Computed values

## HgK<sub>2</sub>RbF<sub>6</sub> [P2<sub>1</sub>/c, No. 14]
DFT (r2SCAN) results
energy above hull: 14 meV/atom
cohesive energy: 3.14 eV/atom
density: 4.13 g/cm³
formation energy with spin-orbit coupling: -2.327 eV/atom

## Sr2ZnH6 [P-3m1]
DFT (r2SCAN) results
energy above hull: 60 meV/atom
cohesive energy: 2.56 eV/atom
density: 3.99 g/cm³

## HoCsGeSe<sub>3</sub> [P2<sub>1</sub>/m, No. 11]
r2SCAN+rVV10 results
remark: 4f levels left out
energy above hull: 19 meV/atom
density: 5.28 g/cm³

## Pb<sub>2</sub>Rb<sub>2</sub>CsBr<sub>7</sub> [C2/m, No. 12]
r2SCAN+rVV10 results
energy above hull: 53 meV/atom
cohesive energy: 3.09 eV/atom
density: 4.30 g/cm³
formation energy with spin-orbit coupling: -1.463 eV/atom

## Sr3Ti2VO9 [C2/m]
r2SCAN+U results
energy above hull: 3 meV/atom
density: 5.18 g/cm³

## GaCu<sub>2</sub>F<sub>6</sub> [Pnnm, No. 58]
DFT (r2SCAN) results
energy above hull: 73 meV/atom
cohesive energy: 3.90 eV/atom
density: 4.55 g/cm³

## CaZn<sub>2</sub>As<sub>2</sub>O<sub>8</sub> [P-1, No. 2]
DFT (r2SCAN) results
energy above hull: 0.0 meV/atom
cohesive energy: 4.44 eV/atom
density: 4.22 g/cm³

## HgTlCsBr<sub>6</sub> [P312, No. 149]
r2SCAN+rVV10 results
energy above hull: 61 meV/atom
cohesive energy: 2.29 eV/atom
density: 4.75 g/cm³
formation energy with spin-orbit coupling: -0.862 eV/atom

## RbLuSiS4 [Pnma]
r2SCAN+rVV10 results
energy above hull: 12 meV/atom
cohesive energy: 4.83 eV/atom
density: 4.02 g/cm³

## C<sub>8</sub>H<sub>6</sub>Br<sub>4</sub> [P-1, No. 2]
r2SCAN+rVV10 results
energy above hull: 167 meV/atom
cohesive energy: 4.52 eV/atom
density: 2.74 g/cm³

## C<sub>5</sub>H<sub>5</sub>NO<sub>2</sub> [P2<sub>1</sub>2<sub>1</sub>2<sub>1</sub>, No. 19]
r2SCAN+rVV10 results
energy above hull: 174 meV/atom
cohesive energy: 5.06 eV/atom
density: 1.51 g/cm³

## SrCuZnP<sub>2</sub>O<sub>8</sub> [P-1, No. 2]
r2SCAN+U results
energy above hull: 9 meV/atom
density: 4.45 g/cm³

## AgBF<sub>4</sub> [Pnma, No. 62]
DFT (r2SCAN) results
energy above hull: 0.0 meV/atom
cohesive energy: 4.62 eV/atom
density: 4.58 g/cm³

## C<sub>16</sub>H<sub>13</sub>Br<sub>2</sub>NO [P2<sub>1</sub>/m, No. 11]
r2SCAN+rVV10 results
energy above hull: 232 meV/atom
cohesive energy: 5.04 eV/atom
density: 1.94 g/cm³

## KC<sub>6</sub>HO<sub>4</sub>Cl<sub>2</sub>·2H<sub>2</sub>O [P2<sub>1</sub>/c, No. 14]
r2SCAN+rVV10 results
energy above hull: 228 meV/atom
cohesive energy: 4.75 eV/atom
density: 2.06 g/cm³

## Ca4PrO(BO3)3 [Cm]
DFT (r2SCAN) results
remark: 4f levels left out
energy above hull: 0.0 meV/atom
density: 3.55 g/cm³

## ordered KBa<sub>0.5</sub>Sr<sub>0.5</sub>Cl<sub>3</sub> [P2<sub>1</sub>/c, No. 14]
r2SCAN+rVV10 results
energy above hull: 68 meV/atom
cohesive energy: 4.03 eV/atom
density: 2.63 g/cm³

## ordered CsSn<sub>0.25</sub>Ge<sub>0.75</sub>Br<sub>3</sub> [Im-3m, No. 229]
r2SCAN+rVV10 results
energy above hull: 17 meV/atom
cohesive energy: 3.09 eV/atom
density: 4.40 g/cm³
formation energy with spin-orbit coupling: -1.254 eV/atom

## Ca<sub>2</sub>Sb<sub>2</sub>O<sub>5</sub> [Pnma, No. 62]
DFT (r2SCAN) results
energy above hull: 0.0 meV/atom
cohesive energy: 4.93 eV/atom
density: 4.55 g/cm³
formation energy with spin-orbit coupling: -2.316 eV/atom

## W<sub>2</sub>BiTlO<sub>8</sub> [C2/c, No. 15]
DFT (r2SCAN) results
energy above hull: 0.0 meV/atom
cohesive energy: 5.59 eV/atom
density: 9.02 g/cm³
formation energy with spin-orbit coupling: -1.935 eV/atom

## BaNpO<sub>4</sub>(OH)·H<sub>2</sub>O [P-1, No. 2]
DFT (r2SCAN) results
energy above hull: 30 meV/atom
cohesive energy: 4.96 eV/atom
density: 5.45 g/cm³
formation energy with spin-orbit coupling: -2.217 eV/atom

## PuCs<sub>2</sub>Br<sub>4</sub>F<sub>2</sub> [P-1, No. 2]
r2SCAN+U results
energy above hull: 55 meV/atom
density: 4.73 g/cm³

## Cs<sub>4</sub>As<sub>3</sub> [Cmcm, No. 63]
r2SCAN+rVV10 results
energy above hull: 9 meV/atom
cohesive energy: 2.36 eV/atom
density: 4.49 g/cm³

## ZrCu<sub>2</sub>K<sub>2</sub>Te<sub>4</sub> [C222, No. 21]
r2SCAN+rVV10 results
energy above hull: 14 meV/atom
cohesive energy: 3.75 eV/atom
density: 4.98 g/cm³
formation energy with spin-orbit coupling: -0.848 eV/atom